the AgAlSe2(110) (I-42d)/MgSiAs2(110) (I-42d) heterojunction was studied in DFT-HSE06 (remark: not checked against measurements), where its valence-band offset (AgAlSe2 minus MgSiAs2) equals -0.64 eV and its conduction-band offset (AgAlSe2 minus MgSiAs2) equals -0.09 eV.